DFT results

Q: What does DFT-r2SCAN give for La6N2Se3S (C2/m)?
A: The C11 is 144 GPa, the C12 is 52.1 GPa, the C13 is 63.6 GPa, the C22 is 144 GPa, the C23 is 63.1 GPa and the C33 is 138 GPa.

Q: What does DFT (LDA) give for GaCdSc (P-6m2)?
A: The heat of formation is -0.45 eV atom⁻¹.